At the PET-MAD-S 1.6 (machine-learned potential) level, Y3PdCu2 (space group P4/mmm) shows a frequency of the lowest Γ-point optical mode (negative values denote imaginary frequencies) of 61.61 cm⁻¹.
According to DFT-HSE06, SnSrS2 (space group R-3m) has a frequency of the lowest Γ-point optical mode (negative values denote imaginary frequencies) of 32.51 cm⁻¹.
At the MACE-MPA-0 (machine-learned potential) level, La3CuGe3 (space group Imm2) (-3% biaxial strain in the (001) plane) shows a frequency of the lowest Γ-point optical mode (negative values denote imaginary frequencies) of 45.58 cm⁻¹.
At the DFT-PBEsol level, Li4Na2PSb (space group Pmm2) shows a frequency of the lowest Γ-point optical mode (negative values denote imaginary frequencies) of 78.50 cm⁻¹.
According to HSEsol, PdSrF6 (space group Fm-3m) has a frequency of the lowest Γ-point optical mode (negative values denote imaginary frequencies) of -31.81 cm⁻¹.
At the GAM level, ZrHfC (space group P3m1) shows a frequency of the lowest Γ-point optical mode (negative values denote imaginary frequencies) of 147.8 cm⁻¹.
According to rVV10, tetradymite Bi2Te2S (-1% strain applied along the [11-20] axis) has a frequency of the lowest Γ-point optical mode (negative values denote imaginary frequencies) of 35.35 cm⁻¹.
At the DFT-r2SCAN level, ZrTiW2Si2 (space group P4mm) shows a frequency of the lowest Γ-point optical mode (negative values denote imaginary frequencies) of 127.1 cm⁻¹.
At the HSE06+D3(BJ) level, GeBiTe3 (space group R-3) shows a frequency of the lowest Γ-point optical mode (negative values denote imaginary frequencies) of 31.58 cm⁻¹.
At the DFT-r2SCAN level, Sn2Zr (space group I4/mcm) shows a frequency of the lowest Γ-point optical mode (negative values denote imaginary frequencies) of 47.92 cm⁻¹.
At the DFT-r2SCAN level, SnSi3 (space group P-4m2) (under an applied pressure of 2 GPa) shows a frequency of the lowest Γ-point optical mode (negative values denote imaginary frequencies) of 102.7 cm⁻¹.
At the SevenNet-0 (machine-learned potential) level, Sn2PtNi (space group P-3m1) shows a frequency of the lowest Γ-point optical mode (negative values denote imaginary frequencies) of 85.11 cm⁻¹.
At the DFT-HSE06 level, scandium monotelluride (space group P63/mmc) (biaxially strained by +1.6% in the (0001) plane) shows a frequency of the lowest Γ-point optical mode (negative values denote imaginary frequencies) of 74.86 cm⁻¹.
According to DFT-PBEsol, PtNa2S2 (space group Immm) has a frequency of the lowest Γ-point optical mode (negative values denote imaginary frequencies) of 85.55 cm⁻¹, a mean electronic dielectric constant ε∞ of 6.636 and an orientationally averaged refractive index in the long-wavelength limit of 2.576.
According to DFT-r2SCAN, YKS2 (space group P-3m1) has a frequency of the lowest Γ-point optical mode (negative values denote imaginary frequencies) of 83.46 cm⁻¹, a mean electronic dielectric constant ε∞ of 4.362, an orientationally averaged refractive index in the long-wavelength limit of 2.088 and an optical birefringence (extraordinary minus ordinary) of -0.231.
According to DFT-r2SCAN, Cu2CdI4 (space group P-42m) has a frequency of the lowest Γ-point optical mode (negative values denote imaginary frequencies) of 42.29 cm⁻¹.